DFT results

r2SCAN+D3(BJ) run on Mo3SSe5 in Cm, -0.75% biaxial strain in the (001) plane finished: longest distance from Mo to its first shell of neighbours = 2.535 Å, strain normal to the (001) plane = 0.228 %